Computed values

LiK2PS4 [P-42m, No. 111]
functional: HSE06 hybrid DFT
cell volume V: 351.6 Å³
number of atoms in the cell: 8
volume per atom: 43.95 Å³

Ca5Sb3 [P63/mcm, No. 193]
functional: GGA-PBEsol
conventional cell volume (16 atoms): 476.5 Å³

Cu4Ga2O7 [P63/mmc]
functional: GGA-PBEsol
unit-cell volume: 282.1 Å³
number of atoms in the cell: 26

Zn3SeS2 [R3m, No. 160]
functional: r2SCAN meta-GGA
unit cell volume (hexagonal axes): 371.0 Å³
number of atoms in the cell: 18

MnHg2PN4 [Fmm2, No. 42]
functional: HSE06 hybrid DFT
unit cell volume: 409.0 Å³
number of atoms in the cell: 32

lithium hexafluorophosphate [R-3, No. 148]
functional: GGA-PBE
unit cell volume (hexagonal axes, 24 atoms): 289.0 Å³
volume per atom: 12.04 Å³

Zn3Mg2O5 [I-4m2, No. 119]
functional: GGA-PBEsol
unit cell volume: 237.3 Å³
number of formula units Z: 2

ErYO2(SeO4) [P21/c]
functional: r2SCAN+rVV10
unit cell volume: 456.5 Å³
number of formula units Z: 4
volume per atom: 12.68 Å³